compound  symmetry  case  functional  remark  result
Na4InBr5  I4/m  (100) surface, 9.6 Å film  PBEsol  -  conduction band minimum below the vacuum level 1.99 eV
Hf2GaSb3  P-4m2  -  a learned potential, Reuss's bound at 300 K, on a structure that the potential relaxed and DFT didn't  -  MLIP-predicted bulk modulus (Reuss average) at room temperature 99.4 GPa
tetragonal Cr₄NiTa₅  P4/mmm, tetragonal  -  PET-OMat-S (machine-learned potential)  without LO-TO splitting  top zone-centre optical mode 278 cm-1
CuZn2AlSe4  I-42m  N on Se's site  r2SCAN with HSE06 band edges  further charges may be stable  unpaired-spin count for q = 0 1; unpaired-spin count for q = -1 0.00
monoclinic BaMo₂O₁₂P₂  P2₁/c, monoclinic  -  r2SCAN  -  electron Fröhlich parameter α_e 10.8; average ħω_LO 55 meV
hexagonal OsPaSn  P6̄2m, hexagonal  -  r2SCAN  -  N(E_F) 0.37 per eV per atom
ε-FeSi  P213  Zr substituting for Fe, 1 in 32  r2SCAN  doubtful: the moment doesn't fit the electron count, so bands are partly filled on this k-mesh  total spin moment m_s of the cell 28.13 μB; largest atomic spin magnetic moment 1.845 μB
orthorhombic AsClO₄Sr₂  Pbcm, orthorhombic  -  r2SCAN  -  bulk modulus B_0 55 GPa
HoCrTeO6  P-31c  -  r2SCAN+U  4f levels left out; 4f moments left out  dE_g/dP 20.9 meV/GPa; calculated V(dE_g/dV) -3.41 eV; volume dependence of the magnetic moment, ∂ln m/∂ln V 0.12; K 163 GPa
monoclinic In₂OY₄  P2₁/m, monoclinic  -  MACE-MPA-0 (machine-learned potential)  -  bulk modulus B_0 48 GPa
monoclinic AsCaFMgO₄  C2/c, monoclinic  V(F)  DD-RSH-CAM  -  (+/−) defect level above the top of the valence band 6.09 eV; (+/−) defect level below the bottom of the conduction band 2.75 eV
tetragonal Au₂PdZn₃  P4/mmm, tetragonal  -  r2SCAN  -  ε_2^inter(3 eV) 8.5; ε_2^inter(5 eV) 4.5
tetragonal AlFe₃Ti₂  P4/mmm, tetragonal  under uniaxial strain of +3% in the [001] direction  WC  -  average DOS within approximately ±0.2 eV of the Fermi level 0.955 states/eV per atom; energy difference ΔE with respect to the unstrained lattice 9.348 meV atom⁻¹; axial stress under uniaxial loading (tensile positive) 8.313 GPa
rhombohedral CuPtSrZn  R3m, rhombohedral  -  vdW-DF-cx  doubtful: it includes the strain energy of another functional's geometry  formation energy from the elements -0.45 eV per atom
tetragonal AuCu₂PSe₄  I4̄2m, tetragonal  (110)-oriented surface, terminated by Se over 2 Cu  r2SCAN  -  workfunction 5.49 eV
monoclinic RbS₂Sb  C2/c, monoclinic  (112̄)-oriented surface  r2SCAN+rVV10  -  specific surface energy 0.29 J/m^2